Computed values

Crystal	Space group	Theory	Result
AgCIrY₂	P4/mmm	r²SCAN	Y 4d PDOS at E_F (states/eV/Y atom) 0.36; Ir 5d PDOS at E_F (states/eV/Ir atom) 0.21; Ag 4d PDOS at E_F (states/eV/Ag atom) 0.030; C 2p PDOS at E_F (states/eV/C atom) 0.071
Nb2MoSe6	C2/m	r2SCAN+rVV10	Nb 4d PDOS at E_F (states/eV/Nb atom) 0.41; Mo 4d PDOS at E_F (states/eV/Mo atom) 0.58; Se 4p PDOS at E_F (states/eV/Se atom) 0.20
Au₄Ba₂CaGe₃	P4̄m2	r²SCAN	Ba 5d PDOS at E_F (states/eV/Ba atom) 0.47; Ca 3d PDOS at E_F (states/eV/Ca atom) 0.32; Au 5d PDOS at E_F (states/eV/Au atom) 0.11; Ge 4s PDOS at E_F (states/eV/Ge atom) 0.040; Ge 4p PDOS at E_F (states/eV/Ge atom) 0.55
CoRu₃Si₄Y₂	P4̄m2	r²SCAN	Y 4d PDOS at E_F (states/eV/Y atom) 0.53; Co 3d PDOS at E_F (states/eV/Co atom) 0.42; Ru 4d PDOS at E_F (states/eV/Ru atom) 0.58; Si 3p PDOS at E_F (states/eV/Si atom) 0.17